Computed values

Crystal; Space group; System; Functional; Remark; Result
monoclinic ZrO2; P21/c; F on O's site next to Mg on Zr's site; HSE06 hybrid DFT; the host may rearrange around F_O–Mg_Zr(+1); "E(+1/-1) - E_VBM 1.14 eV; E_CBM - E(+1/-1) 4.07 eV"
Ga4 La1 Na1 S8; Fddd, no. 70; substitutional silicon on the gallium site, 32h site at (0.12, 0.26, 0.75); HSE06 hybrid DFT; further charges may be stable; "E(+1/0) - E_VBM 3.13 eV; E_CBM - E(+1/0) 0.10 eV; E(0/-1) - E_VBM 3.19 eV; E_CBM - E(0/-1) 0.03 eV"
As1 P1 Sn1 Zn1; I2_12_12_1, no. 24; vacancy on the tin sublattice; HSE06 hybrid DFT; further charges may be stable; "E(+2/0) - E_VBM 0.05 eV; E_CBM - E(+2/0) 1.08 eV"
hexagonal yttrium oxysulfide; P-3m1, no. 164; vacancy on the sulfur sublattice; HSE06 hybrid DFT; further charges may be stable; "E(+2/+1) - E_VBM 2.17 eV; E_CBM - E(+2/+1) 1.97 eV; E(+1/0) - E_VBM 3.01 eV; E_CBM - E(+1/0) 1.13 eV"